First-principles data

formula, space group, functional, result
trigonal FRhSe, P3m1, r2SCAN+rVV10 and r2SCAN, C11 169 GPa; C12 56.8 GPa; C13 33.1 GPa; C33 50.5 GPa; C44 22.6 GPa; C14 -14.6 GPa
monoclinic Nb3Se8W, Cm, r2SCAN+rVV10, C46 -9.9 GPa
monoclinic K2LiO4P, C2/m, r2SCAN, C11 66.0 GPa; C12 47.1 GPa; C13 30.3 GPa; C22 84.5 GPa; C23 24.9 GPa; C33 95.3 GPa
triclinic C18H24N4O8S2, P-1, r2SCAN+rVV10, C45 -4.6 GPa; C46 -2.0 GPa; C56 3.1 GPa
monoclinic HO7RbS2, P21/c, r2SCAN, C44 7.8 GPa; C55 11.3 GPa; C66 6.4 GPa; C15 -2.8 GPa; C25 3.0 GPa; C35 4.9 GPa
Ag2PdO2, C2/m, r2SCAN, C11 147 GPa; C12 50.9 GPa; C13 91.0 GPa; C22 222 GPa; C23 95.6 GPa; C33 156 GPa
hexagonal Al9CaRu2, P6/mmm, r2SCAN, C11 229 GPa; C12 61.7 GPa; C13 54.7 GPa; C33 94.6 GPa; C44 78.2 GPa
monoclinic AuMg11Sr, C2/m, r2SCAN, C11 80.2 GPa; C12 20.7 GPa; C13 20.5 GPa; C22 73.1 GPa; C23 31.6 GPa; C33 67.9 GPa
orthorhombic AgScZr2, Pmma, r2SCAN, C44 42.6 GPa; C55 16.6 GPa; C66 31.7 GPa
tetragonal ordered CaNi2Ge0.5Si1.5, P-4m2, r2SCAN, C11 201 GPa; C12 50.8 GPa; C13 94.0 GPa; C33 175 GPa; C44 68.2 GPa; C66 41.3 GPa
monoclinic P4Pd4TiZr2, Pm, r2SCAN, C11 207 GPa; C12 115 GPa; C13 103 GPa; C22 224 GPa; C23 116 GPa; C33 283 GPa
orthorhombic CNaNpO5, Pmn21, r2SCAN, C11 199 GPa; C12 55.4 GPa; C13 8.6 GPa; C22 130 GPa; C23 20.3 GPa; C33 27.8 GPa
orthorhombic N5Sr5V, Pbcm, r2SCAN, C44 41.3 GPa; C55 43.8 GPa; C66 39.1 GPa
monoclinic BF5In2, Cm, r2SCAN+rVV10 and r2SCAN, C46 0.6 GPa
orthorhombic AlB4Y, Pbam, r2SCAN, C11 510 GPa; C12 61.2 GPa; C13 44.9 GPa; C22 511 GPa; C23 50.1 GPa; C33 335 GPa
tetragonal Al2GaNb, I-4m2, r2SCAN, C11 266 GPa; C12 99.6 GPa; C13 54.0 GPa; C33 287 GPa; C44 109 GPa; C66 138 GPa
orthorhombic CuLa2Rh2, Immm, r2SCAN, C44 4.9 GPa; C55 10.2 GPa; C66 18.7 GPa
BaCa2Ga, Cmcm, r2SCAN, C44 10.0 GPa; C55 23.0 GPa; C66 16.8 GPa
orthorhombic HfSe5Sr2Zn, Cmc21, r2SCAN+rVV10, C11 113 GPa; C12 26.5 GPa; C13 30.9 GPa; C22 73.2 GPa; C23 35.5 GPa; C33 67.9 GPa
tetragonal Ag7Cu, P4/mmm, r2SCAN, C11 158 GPa; C12 71.5 GPa; C13 98.1 GPa; C33 125 GPa; C44 46.5 GPa; C66 19.1 GPa
hexagonal BeCrS7Y3, P63, r2SCAN, C11 105 GPa; C12 24.9 GPa; C13 37.9 GPa; C33 124 GPa; C44 45.2 GPa
orthorhombic B2NdOs2, Fddd, r2SCAN, C44 45.3 GPa; C55 62.7 GPa; C66 94.0 GPa
rhombohedral ordered TiSe0.5S1.5, R-3m, r2SCAN+rVV10, C11 136 GPa; C12 29.2 GPa; C13 9.9 GPa; C33 39.1 GPa; C44 4.4 GPa; C14 0.9 GPa
tetragonal BiCrO6Ti, P42nm, r2SCAN+U, C11 242 GPa; C12 169 GPa; C13 145 GPa; C33 413 GPa; C44 96.3 GPa; C66 200 GPa
Ca7TiN6, Ibam, r2SCAN, C11 198 GPa; C12 47.6 GPa; C13 53.7 GPa; C22 175 GPa; C23 65.2 GPa; C33 126 GPa
triclinic C10H9ClO2, P-1, r2SCAN+rVV10, C11 41.1 GPa; C12 15.6 GPa; C13 10.7 GPa; C22 16.8 GPa; C23 8.5 GPa; C33 23.8 GPa
cubic Al4SrY, F-43m, r2SCAN, C11 138 GPa; C12 31.1 GPa; C44 48.7 GPa
MgSeO4, Pnma, r2SCAN, C44 41.0 GPa; C55 40.8 GPa; C66 51.9 GPa
tetragonal AgAuCa6, I4/mmm, r2SCAN, C11 37.8 GPa; C12 24.3 GPa; C13 17.1 GPa; C33 40.7 GPa; C44 13.3 GPa; C66 19.9 GPa
tetragonal AlRu5Si2Zr2, P4/mbm, r2SCAN, C11 345 GPa; C12 167 GPa; C13 139 GPa; C33 357 GPa; C44 106 GPa; C66 139 GPa
Mn5Al, Cmmm, r2SCAN, C44 99.9 GPa; C55 106 GPa; C66 97.8 GPa
Ba2CuO2I, P21/m, r2SCAN+rVV10, C11 45.1 GPa; C12 34.6 GPa; C13 19.4 GPa; C22 64.5 GPa; C23 19.8 GPa; C33 50.6 GPa